crystal; symmetry; method; DMC correction to the cohesive energy [eV atom⁻¹]
monoclinic ClF; P21/c, No. 14; diffusion Monte Carlo on cohesion (with LDA's fixed nodes, against r2SCAN+rVV10); -0.29
Be2SeS; I-42d; diffusion Monte Carlo on cohesion (with LDA's fixed nodes, against r2SCAN+rVV10); -0.27
zircon-type ScPO4; I41/amd, No. 141; diffusion Monte Carlo on cohesion (with LDA's fixed nodes, against r2SCAN+rVV10); -0.17
ZrSe2S; P21/m; diffusion Monte Carlo on cohesion (with LDA's fixed nodes, against r2SCAN+rVV10); -0.20